Computed values

At the GGA-PBE level, B2 C3 Ca4 Fe3 (space group C2/m, monoclinic) shows a unit cell volume (24 atoms) of 404.6 Å³.
According to LDA, marcasite-type FeSe2 (space group Pnnm, orthorhombic) (remark: doubtful) has a conventional cell volume (Z = 2) of 94.25 Å³.
At the r²SCAN level, B2 LuIr (space group Pm-3m) shows a unit cell volume of 37.34 Å³ and a number of atoms in the cell of 2.
At the HSE level, Bi1 O6 Pb1 Pt1 (space group P312, trigonal) shows a unit-cell volume (9 atoms) of 123.2 Å³.
At the GGA-PBEsol level, C1 Si3 (space group P-4m2, tetragonal) shows a unit cell volume of 117.1 Å³ and a number of formula units Z of 2.
According to r2SCAN+D3(BJ), Mo1 S1 Se1 (space group C2/m, monoclinic) has a conventional cell volume (Z = 8) of 461.8 Å³.
At the r²SCAN level, Al6 Co1 Ga2 (space group P-62m, hexagonal) shows a unit cell volume (Z = 1) of 140.8 Å³.
According to PET-MAD-S 1.6 (machine-learned potential), C3 Ta2 Zr1 (space group C2/m, monoclinic) has a conventional cell volume (Z = 4) of 281.5 Å³.
According to r2SCAN+rVV10, Nb2 S9 V1 (space group P21/m, monoclinic) has a unit-cell volume of 441.4 Å³, a number of atoms in the cell of 24 and a volume per atom of 18.39 Å³.
At the HSE level, TaCoCu4 (space group F-43m) (remark: doubtful: a missing or small moment may come from starting with too little spin, or none) shows a cell volume of 296.0 Å³, a number of atoms in the cell of 24 and a volume per atom of 12.33 Å³.
According to GGA-PBEsol, Al1 In1 Rh4 Sc2 (space group P4/mmm, tetragonal) has a unit cell volume (8 atoms) of 122.4 Å³ and a volume per atom of 15.29 Å³.
At the PET-OMat-S (machine-learned potential) level, Ag1 Zn1 (space group P-3m1, trigonal) shows a conventional cell volume (Z = 2) of 66.01 Å³.